Calculated properties

Formula, Space group, Theory, Result
Ga4P3N, P-43m, PET-OMAD-S (machine-learned potential), unit cell volume 140.8 Å³; number of atoms in the cell 8; volume per atom 17.60 Å³
FeCl2F, Pnna, r2SCAN+U, unit cell volume 312.3 Å³; number of formula units Z 4
Sn2SiGeO8, I-4m2, SevenNet-0 (machine-learned potential), unit cell volume 276.2 Å³; number of atoms in the cell 24; volume per atom 11.51 Å³
CuPd5Ni4, P4/mmm, r2SCAN, unit cell volume 129.9 Å³; number of formula units Z 1; volume per atom 12.99 Å³
ZnSnS3, R3c, PBE+D3(BJ), unit cell volume (hexagonal axes) 600.1 Å³; number of formula units Z 6
Hg3GeF6, Cmmm, rev-vdW-DF2, unit cell volume (20 atoms) 391.4 Å³
Al2GaInO6, R3, WC, unit cell volume (hexagonal axes) 299.1 Å³; number of atoms in the cell 30
PtRe7, P-6m2, r2SCAN, unit cell volume 117.3 Å³; number of formula units Z 1
NiCo4PdCu2, P4/mmm, PBEsol, unit cell volume 89.93 Å³; number of formula units Z 1; volume per atom 11.24 Å³
VNa2O3, Cmc2_1, PET-OMat-S (machine-learned potential), unit cell volume (24 atoms) 348.1 Å³; volume per atom 14.50 Å³
NiCoMn2, Fm-3m, r2SCAN, unit cell volume (16 atoms) 191.5 Å³
Ta2PSbS2, Cm, AM05, unit cell volume (12 atoms) 223.4 Å³